Simulation summary

compound; space group; case; method; remark; result
Au2F5Pd; C2/m, monoclinic; +1% [100] uniaxial strain; r2SCAN+D3(BJ); doubtful; density of states within about 0.2 eV of the Fermi energy 0.277 states/eV per atom
Mo3Pt2W3; P-4m2, tetragonal; (001)-plane biaxial strain: -1.2%; optPBE-vdW; -; cell volume per atom 16 Å³ per atom
4H-carborundum; P63mc, hexagonal; Si vacancy next to substitutional vanadium on the Si site; HSE06; "V_Si–v_Si(+1) can rearrange into a lower defect; V_Si–v_Si can rearrange into a lower defect; shallow levels aren't counted"; highest charge state in which the defect is stable 1 e
Ni3PtSi4 (100) surface; Pm, monoclinic; Si-terminated, with 2 Ni beneath; r²SCAN; -; work function Φ 5.0 eV
Cs3STe2; P-62m, hexagonal; -; r2SCAN+rVV10; -; calculated SOC-corrected minimum direct gap 1.03 eV
AuNa2Sb; Cmcm, orthorhombic; free holes; HSE06 + SOC; -; "highest power factor normalised by the relaxation time at 300 K 17 ×10¹⁰ W/(m K² s); highest power factor normalised by the relaxation time at 600 K 45 ×10¹⁰ W/(m K² s); highest power factor normalised by the relaxation time at 900 K 81 ×10¹⁰ W/(m K² s)"
amorphous Y2O3; -; interstitial C; HSE06; "this method failed its lab check; a learned potential made the glass"; "σ[ε(+4/+3)] over sites, level referenced to the VBM 0.56 eV; σ[ε(+3/+2)] over sites, level referenced to the VBM 0.49 eV; σ[ε(+2/+1)] over sites, level referenced to the VBM 0.39 eV; σ[ε(0/-1)] over sites, level referenced to the VBM 0.25 eV; σ[ε(-1/-2)] over sites, level referenced to the VBM 0.15 eV; σ[ε(-2/-3)] over sites, level referenced to the VBM 0.47 eV"
CdGeTe4Tl2; I-42m, tetragonal; -; r2SCAN+rVV10; -; "calculated min. direct gap 0.55 eV; calculated E_g (with SOC) 0.39 eV"